Within vdW-DF-C09, BaSrZnMoO₆ (No. 216) is found to have a softest optical mode frequency at q = 0 (negative if unstable) of -73.55 1/cm.
Within HSE06, Sn₇Ge₃PbSi (No. 156) is found to have a heat of formation of 0.11 eV per atom.
Within HSE06, the (1 1 0) surface of Ag₂AlAsSe₄ (No. 82) (Se termination above AgAs, from the bulk band edges) is found to have an E_vac − E_CBM of 4.09 eV.
Within r2SCAN, scheelite-type YAsO₄ is found to have an rms vibrational amplitude of yttrium along a single axis at T = 0 K of 0.034 Å, an rms vibrational amplitude of arsenic along a single axis at T = 0 K of 0.032 Å and an rms vibrational amplitude of oxygen along a single axis at T = 0 K of 0.054 Å.
Ru₄IrCo (No. 156) (-0.8% uniaxial strain parallel to [11-20]) was studied in PBEsol, where its magnetic moment equals 0.20 Bohr magnetons per atom.
Within r2SCAN+rVV10, amorphous silicon lanthanum aluminum oxide (La/(Si+La+Al) = 0.37, Al/(Si+La+Al) = 0.23) (remark: a learned potential made the glass; this method failed its lab check; its conductivities tend to be low) is found to have a thermal conductivity (Allen-Feldman, 100 K) of 0.361 W m⁻¹ K⁻¹, a thermal conductivity (Allen-Feldman, 150 K) of 0.484 W m⁻¹ K⁻¹, a thermal conductivity (Allen-Feldman, 200 K) of 0.570 W m⁻¹ K⁻¹, a thermal conductivity (Allen-Feldman, 250 K) of 0.631 W m⁻¹ K⁻¹, a thermal conductivity (Allen-Feldman, 400 K) of 0.735 W m⁻¹ K⁻¹ and a thermal conductivity (Allen-Feldman, 500 K) of 0.771 W m⁻¹ K⁻¹.
Within PBEsol, Ce₂O₂Cl₅ (No. 65) ((010) plane strained biaxially by -2.25%) is found to have a DOS near EF (about ±0.2 eV) of 0.588 states/eV per atom, a strain-induced change in total energy of 11.89 meV atom⁻¹ and an avg. in-plane stress (+ = tension) of -3.572 GPa.
Within r2SCAN+rVV10, AgZrCl₅ (No. 15) is found to have a formation energy relative to the convex hull of 72 meV atom⁻¹, a cohesion energy of 3.91 eV per atom and a ρ_calc of 3.53 g/cc.
PtCo₂RuAl₄ (No. 139) was studied in PBEsol, where its heat of formation equals -0.73 eV per atom.
AgTe₂ (No. 205) was studied in Boltzmann equation in r2SCAN, where its Wigner coherence term as a fraction of the total lattice thermal conductivity at 300 K (r2SCAN, Boltzmann transport) equals 20.00 % and its mean relative spectral width of the phonon modes at 300 K from Boltzmann transport theory at the r²SCAN level equals 7.00 %.
Within r2SCAN+U+rVV10, FrVI₃ (No. 194) is found to have an electric field gradient Vzz at Fr of 6.54 ×10²¹ V/m², a (Vxx − Vyy)/Vzz at the Fr site of 0.00, an electric field gradient Vzz at V of -0.187 ×10²¹ V/m², a (Vxx − Vyy)/Vzz at the V site of 0.03, a size of the V NMR quadrupolar coupling CQ of 0.235 MHz and a frequency of the uppermost V NQR line of 0.050 MHz.
Bi₁₂GaO₂₀ (No. 197) was studied in r2SCAN, where its average Bader volume of Bi equals 19.3 Å³, its average Bader volume of Ga equals 8.7 Å³ and its average Bader volume of O equals 13.9 Å³.
Within r2SCAN+rVV10 with HSE06 band edges, a Dy dopant on a Cd site (Dy_Cd) in CdZnTe₂ (No. 8) (Wyckoff 2a (0.24, 0, 0.91), at the chemical potential limit that most favors the defect) is found to have a formation energy ΔEf with the Fermi level at the center of the bandgap of 1.05 eV.
Within r2SCAN+rVV10, Y₂Bi (No. 139) is found to have a V/N of 29.3 Å³/atom.
Within r2SCAN, NH₄Ge₃O₄(BO₄) (No. 2) is found to have a V/N of 10.7 Å³/atom.
Na₃B₆O₁₀Br (No. 62) was studied in r2SCAN with spin–orbit coupling, where its valence-band spin splitting equals 0.00 meV, its valence-band linear Rashba/Dresselhaus spin-splitting coefficient equals 0.00 eV Å, its conduction-band spin splitting Δc equals 0.00 meV and its spin-splitting strength α in the conduction band equals 0.00 eV Å.
The (1 0 -3) surface of HgZn₃Sb₈ (No. 4) was studied in r2SCAN+rVV10 (remark: perhaps lowered by a distortion), where its γ_surf equals 0.51 J m-2.
Within r2SCAN, K₂Ca₂(CO₃)₃ (No. 146) is found to have a strongest infrared line wavenumber of 1444 1/cm, an infrared intensity IIR of the strongest IR-active phonon of 3196 km/mol, a total infrared intensity of 9934 km/mol and an ωLO,max of 1531 1/cm.
Within r2SCAN, wadeite-type K₂Si₄O₉ is found to have a mean net atomic charge of K from Bader analysis of 0.88 e, a mean net atomic charge of Si from Bader analysis of 3.34 e and a mean net atomic charge of O from Bader analysis of -1.68 e.
Rb₃Sr₂NpS₆ (No. 12) was studied in HSE06, where its theoretical E_gap equals 1.98 eV.
Within PET-OMAD-S (machine-learned potential), NbTiWSi₆ (No. 3) is found to have a V/N of 13.8 Å³/atom.
Within r2SCAN+U+rVV10, BaTiF6 (Fm-3m) is found to have a heat of formation of -3.85 eV per atom.
In the lab, BaTiO3 (P4mm) shows a band gap of 3.1 eV (single crystal). Within DD-r2SCANH, BaTiO3 (R-3) is found to have a theoretical E_gap of 6.02 eV.
Within SG4, NbTe2Cl2 (C2/m) (remark: doubtful: it includes the strain energy of another functional's geometry) is found to have a heat of formation of -0.72 eV per atom.